* tetragonal K2ZnP2O7 (#136): r2SCAN rms displacement at 298 K (O, c) 0.105 Å, rms displacement at 298 K (O, perpendicular to c) 0.115 Å
* GaAg<sub>3</sub> (Pm-3m): WC lowest optical phonon at the zone centre (negative if imaginary) 100.2 cm⁻¹